First-principles data

Crystal; Space group; Method; Remark; Result
AgI6Mn2; No. 162; r²SCAN+U+rVV10; -; "volume of the conventional unit cell 295.6 Å³; number of formula units Z 1"
GaIrMgRu; No. 216; PBEsol; -; "volume of the conventional unit cell 222.8 Å³; number of atoms in the cell 16"
Ag2CdSiSe4; Aem2; PBEsol; -; "volume of the conventional unit cell 801.3 Å³; number of atoms in the cell 32"
weberite strontium pyroantimonate; -; HSE06; -; "volume of the conventional unit cell (Z = 4) 597.1 Å³; volume per atom 13.57 Å³"
V4W; I4/m; GAM; -; "volume of the conventional unit cell 140.0 Å³; number of formula units Z 2; volume per atom 14.00 Å³"
AlGaMo6; No. 200; r²SCAN; -; "volume of the conventional unit cell 120.7 Å³; number of formula units Z 1"
ScCu2YO4; P-3m1; PBEsol; -; "volume of the conventional unit cell 110.6 Å³; number of atoms in the cell 8"
As2Ca; No. 11; PBEsol; -; volume of the conventional unit cell (Z = 2) 132.0 Å³
ScTi6W; No. 187; PET-OMAD-S (machine-learned potential); -; volume of the conventional unit cell (Z = 1) 136.0 Å³
AgCuSn5Te7; No. 1; r²SCAN; -; "volume of the conventional unit cell 421.0 Å³; number of atoms in the cell 14"
L10 VIr; P4/mmm; revTPSS; -; "volume of the conventional unit cell 27.02 Å³; number of formula units Z 1"
CsBiTe2; R3m; PBEsol; -; "volume of the conventional unit cell (hexagonal axes) 477.3 Å³; number of atoms in the cell 12; volume per atom 39.77 Å³"
melilite-type CdGe2OS6Sr2; -; optB86b-vdW; -; "volume of the conventional unit cell 574.8 Å³; number of formula units Z 2"
AlN; Fm-3m; PBEsol; -; "volume of the conventional unit cell 66.67 Å³; number of formula units Z 4"
BrSeV; No. 12; r²SCAN+rVV10; -; "volume of the conventional unit cell 279.6 Å³; number of atoms in the cell 12"
hcp zinc metal; No. 194; PBEsol; doubtful: the k-mesh, or the interpolation on it, may be too coarse; "volume of the conventional unit cell 28.02 Å³; number of atoms in the cell 2; volume per atom 14.01 Å³"
Pb4CdSeS2Te2; C2/m; r²SCAN; -; "volume of the conventional unit cell 1157 Å³; number of formula units Z 4"
NbTiMo2; Cmmm; PBEsol; -; volume of the conventional unit cell (Z = 2) 126.7 Å³
ordered Cs0.5K0.5MgAs; No. 99; PBEsol; -; "volume of the conventional unit cell (6 atoms) 172.1 Å³; volume per atom 28.69 Å³"
AgCo4Ti5; No. 123; PET-OMat-S (machine-learned potential); -; "volume of the conventional unit cell 140.6 Å³; number of formula units Z 1; volume per atom 14.06 Å³"
cubic perovskite CaHfO3; Pm-3m; r²SCAN; doubtful; volume of the conventional unit cell (5 atoms) 67.36 Å³
Rb4U3PuO12; C2/m; r²SCAN+U; -; "volume of the conventional unit cell 654.4 Å³; number of formula units Z 2"
Ni2ScZn4; No. 139; r²SCAN; -; "volume of the conventional unit cell 191.0 Å³; number of atoms in the cell 14"
Ga2SeTe3Tl2; No. 63; PBE; -; "volume of the conventional unit cell 1001 Å³; number of formula units Z 4"
DyPd2Tl; No. 225; r²SCAN; -; volume of the conventional unit cell (16 atoms) 312.6 Å³
KHg2RuBr8; P-1; r²SCAN+rVV10; -; volume of the conventional unit cell (Z = 1) 354.2 Å³
indium monobismuthide (InBi); No. 136; r²SCAN+rVV10; -; volume of the conventional unit cell (Z = 4) 319.9 Å³
Co4Ga3Ge; No. 166; PBEsol; -; "volume of the conventional unit cell (hexagonal axes) 277.0 Å³; number of formula units Z 3; volume per atom 11.54 Å³"
Au9Cd3PbSn2; No. 146; PBEsol; -; "volume of the conventional unit cell (hexagonal axes) 942.4 Å³; number of atoms in the cell 45; volume per atom 20.94 Å³"
Al7AuCa2; No. 115; MACE-MPA-0 (machine-learned potential); -; "volume of the conventional unit cell 205.0 Å³; number of atoms in the cell 10"
Al5As3P2; No. 5; r²SCAN+D4; -; "volume of the conventional unit cell 434.0 Å³; number of formula units Z 2"
HfZr2; P6/mmm; r²SCAN; -; "volume of the conventional unit cell 67.93 Å³; number of atoms in the cell 3; volume per atom 22.64 Å³"